Simulation summary

Crystal; Space group; Functional; Result
TiNbCN; R3m; SevenNet-l3i5 (machine-learned potential); volume of the conventional unit cell (hexagonal axes, Z = 3) 128.1 Å³
Zn6Te5O; P31m, #157; DFT (r2SCAN); volume of the unit cell (Z = 1) 299.3 Å³